crystal, space group, method, result
CaLaAuSi3, Amm2, LDA, cell volume V (Z = 4) 502.4 Å³
IrNiSb, "P4/nmm, No. 129", r²SCAN+rVV10, conventional cell volume 91.74 Å³; number of atoms in the cell 6
Hf3Zn3O, "Fd-3m, No. 227", r2SCAN, unit cell volume 1708 Å³; number of formula units Z 16
LaAlTeSe, Pm, PBEsol, unit-cell volume (12 atoms) 314.4 Å³
Ba2PtCdC6, "Fm-3m, No. 225", PBEsol, volume of the unit cell 645.8 Å³; number of formula units Z 4; volume per atom 16.15 Å³
Cu2O, Pn-3m, PET-OMAD-S (machine-learned potential), conventional cell volume (Z = 2) 75.41 Å³
BaAg3Au2, P6/mmm, r2SCAN, volume of the unit cell (6 atoms) 135.0 Å³
cassiterite (SnO2), -, r2SCAN, unit-cell volume (Z = 2) 72.42 Å³
rock-salt AlP, "Fm-3m, No. 225", PBEsol, volume of the unit cell 127.6 Å³; number of formula units Z 4
Rb3YTh2Te6, "C2/m, No. 12", r²SCAN+rVV10, unit cell volume (24 atoms) 895.4 Å³
A15 Ti3Ir, "Pm-3n, No. 223", PET-MAD-S 1.6 (machine-learned potential), cell volume V (8 atoms) 125.2 Å³
Rh2FeGa, "P4/mmm, No. 123", r2SCAN, unit cell volume (4 atoms) 53.40 Å³
Lu2MnSe4 spinel, -, PBE, cell volume (Z = 8) 1499 Å³; volume per atom 26.76 Å³
TaAl, "P-3m1, No. 164", PBEsol, volume of the unit cell 67.72 Å³; number of atoms in the cell 4
Cs2SnP2Se6, "P2_1/c, No. 14", vdW-DF-cx, unit cell volume 1416 Å³; number of formula units Z 4
Au8In3Sn, R3m, r²SCAN+SOC, "cell volume V (hexagonal axes, Z = 3) 737.5 Å³; volume per atom 20.49 Å³"
ZnTe, "P6_3/mmc, No. 194", PBE, unit-cell volume 122.3 Å³; number of atoms in the cell 4
W3NbO8, "P2/m, No. 10", r2SCAN, unit cell volume (12 atoms) 134.3 Å³
Rb7Ni2F11, "I4/mmm, No. 139", r²SCAN+U, cell volume (40 atoms) 730.4 Å³; volume per atom 18.26 Å³
TaTi3C2N2, "P-6m2, No. 187", r2SCAN, unit cell volume (8 atoms) 80.92 Å³; volume per atom 10.12 Å³
ThCr2B6, "Immm, No. 71", r2SCAN, volume of the unit cell 169.7 Å³; number of formula units Z 2
AsAlN2, "P3m1, No. 156", PBE, unit cell volume 58.40 Å³; number of formula units Z 1
MgTaVO6, "Amm2, No. 38", PBE+U, volume of the unit cell 292.0 Å³; number of formula units Z 2
CdMg3Te4, "P-4m2, No. 115", PBEsol, conventional cell volume 268.8 Å³; number of formula units Z 1
tetragonal Ru2Ge3, -, LDA, volume of the unit cell 296.1 Å³; number of formula units Z 4; volume per atom 14.80 Å³
Sr2PbTiO6, "P4mm, No. 99", SevenNet-l3i5 (machine-learned potential), volume of the conventional unit cell (10 atoms) 150.6 Å³
InTi3Bi5, "P6/mmm, No. 191", r2SCAN, volume of the conventional unit cell (9 atoms) 258.6 Å³; volume per atom 28.73 Å³
fcc Pt, -, GFN1-xTB (tight binding), volume of the conventional unit cell 69.13 Å³; number of atoms in the cell 4
FeI2, "Pnnm, No. 58", r²SCAN+U, unit cell volume 193.7 Å³; number of formula units Z 2; volume per atom 32.29 Å³
Rb2PbP2O7, C2/c, r2SCAN, unit-cell volume (48 atoms) 788.2 Å³
Ag2Ru2O7, Fd-3m, r2SCAN, unit cell volume (88 atoms) 1026 Å³
PtGeTe, "Pca2_1, No. 29", PBEsol, volume of the unit cell (12 atoms) 245.3 Å³; volume per atom 20.44 Å³